According to vdW-DF, KNaAu2S2 (space group Amm2) has a volume of the unit cell of 324.9 Å³, a number of formula units Z of 2 and a volume per atom of 27.07 Å³.

At the r²SCAN+D3(BJ) level, Ca2GeP2 (space group Cmc2_1) shows a volume of the unit cell (Z = 4) of 439.9 Å³.

At the PET-OMat-S (machine-learned potential) level, CuAu-type NiPt shows a cell volume (2 atoms) of 26.63 Å³.

At the SevenNet-l3i5 (machine-learned potential) level, alpha-cristobalite SiO2 shows a unit cell volume of 184.9 Å³ and a number of formula units Z of 4.

According to PET-OMAD-S (machine-learned potential), GaAlP2 (space group R3m) has a unit cell volume (hexagonal axes) of 243.5 Å³ and a number of formula units Z of 3.

At the optB88-vdW level, β-MgAgSb shows a cell volume (Z = 2) of 135.3 Å³.

According to PBEsol, MgYRh (space group Pnma) has a unit cell volume (Z = 4) of 240.5 Å³ and a volume per atom of 20.04 Å³.

According to PBE, CsOs4P3 (space group P4/mmm) has a volume of the conventional unit cell (Z = 1) of 160.4 Å³.

At the rev-vdW-DF2 level, GeSb2Se4 (space group R3m) shows a volume of the conventional unit cell (hexagonal axes, Z = 3) of 547.1 Å³.

According to r2SCAN, Ti2RhAu3 (space group P4mm) has a volume of the unit cell of 97.42 Å³ and a number of atoms in the cell of 6.

At the LDA level, AuRhO2 (space group R-3m) shows a conventional cell volume (hexagonal axes, 12 atoms) of 147.2 Å³ and a volume per atom of 12.27 Å³.

At the MACE-MPA-0 (machine-learned potential) level, MgZnO2 (space group Pm) shows a unit cell volume of 195.9 Å³ and a number of formula units Z of 4.

According to r2SCAN, TiTaCo6 (space group Fm-3m) has a cell volume V of 365.3 Å³, a number of formula units Z of 4 and a volume per atom of 11.42 Å³.

According to rVV10, C10H12N4O5Se (space group P1) has a cell volume (Z = 1) of 301.2 Å³.

At the r2SCAN level, RuOF (space group P2_1/c) shows a unit cell volume of 132.1 Å³, a number of atoms in the cell of 12 and a volume per atom of 11.01 Å³.

According to SevenNet-l3i5 (machine-learned potential), Cs2KZrOH5 (space group I4mm) has a cell volume V (20 atoms) of 430.0 Å³.

According to PBEsol, Cu2TeSe3 (space group Cc) has a unit-cell volume of 532.0 Å³ and a number of formula units Z of 4.

According to MACE-MPA-0 (machine-learned potential), La4RhLi2In (space group R-3m) has a cell volume (hexagonal axes, Z = 3) of 653.6 Å³.

At the HSE06 level, Cu2CdHfSe2Te2 (space group Fmm2) shows a unit cell volume of 882.9 Å³ and a number of atoms in the cell of 32.

According to PET-OMat-S (machine-learned potential), TiVInC (space group P6_3mc) has a volume of the unit cell (Z = 2) of 114.3 Å³.

According to r²SCAN+rVV10, Ba2CaWO6 (space group Fm-3m) has a unit cell volume (Z = 4) of 587.1 Å³ and a volume per atom of 14.68 Å³.

At the r2SCAN level, Fe4RhPd4 (space group I4/mmm) shows a unit cell volume of 249.1 Å³ and a number of atoms in the cell of 18.

At the r2SCAN level, Ca2HfS4 (space group I4/mmm) shows a volume of the unit cell (14 atoms) of 341.2 Å³ and a volume per atom of 24.37 Å³.

According to r²SCANh, Hg3Zn3S4Te2 (space group Cm) has a volume of the conventional unit cell of 611.7 Å³ and a number of formula units Z of 2.